With MS0, we obtain for ordered Sn0.125Si0.875 in R3m ((0001) biaxial strain, ε = -2%) (remark: doubtful: the gap is so narrow that the bands may be crossed or inverted) a computed minimum direct band gap of 1.233 eV. Calculations on indium telluride chloride in C2/m with evGW0@PBEsol (remark: doubtful: the cells may differ in a second way, such as a distortion that only some of them made, so their differences needn't come from the stated change) yield a computed minimum direct band gap of 2.558 eV. Calculations on BaPb2N2 in P-3m1 (in the BaCd2N2 lattice) with WC (remark: doubtful: the gap is so narrow that the bands may be crossed or inverted) yield a computed minimum direct band gap of 0.351 eV. With SCAN0, we obtain for cesium hexafluorobromate in R-3m (in the CsClF6 lattice) a computed minimum direct band gap of 6.287 eV and a median optical excitation energy of 9.959 eV. Calculations on HgGaCl4 in P-1 (under uniaxial strain of -1.2% in the [100] direction) with r2SCAN+D3(BJ) yield a computed minimum direct band gap of 3.211 eV. With hybrid DFT (HSE06), we obtain for a Cs3Au2Br(110) slab in P4/mmm (8.9 Å thick film) a computed minimum direct band gap of 2.560 eV. Calculations on Hf2TiS2Se4 in P3m1 with HSE06+D3 yield a computed minimum direct band gap of 0.796 eV. Calculations on half-Heusler YNiBi in F-43m ((001) biaxial strain, ε = +1%) with HSEsol yield a computed minimum direct band gap of 0.972 eV. With hybrid DFT (HSE06), we obtain for ScGaAlN3 in Imm2 (under uniaxial strain of +0.75% in the [010] direction) a computed minimum direct band gap of 3.378 eV. With GLLB-SC, we obtain for Hf2ZrPtS8 in C2/m a computed minimum direct band gap of 1.429 eV. With DFT (r2SCAN), we obtain for scandium oxysulfide in P-3m1 a computed minimum direct band gap of 3.316 eV. With DD-r2SCANH, we obtain for wurtzite-derived Mg2PN3 a computed minimum direct band gap of 6.855 eV. With PBEsol+U, we obtain for GaNbO4 in I-4 (on the lattice of GaVO4) a computed minimum direct band gap of 4.856 eV. Calculations on BaSrPb4Te6 in C2/m (under uniaxial strain of -1.2% in the [010] direction) with hybrid DFT (HSE06) yield a computed minimum direct band gap of 1.842 eV. With MS-PBEl, we obtain for chalcopyrite MgSiP2 in I-42d a computed minimum direct band gap of 1.745 eV. As measured, it has a band gap of 2.03 eV (chalcopyrite). With sX-LDA, we obtain for ordered Mg0.8Zn0.2Se in R3m a computed minimum direct band gap of 2.768 eV.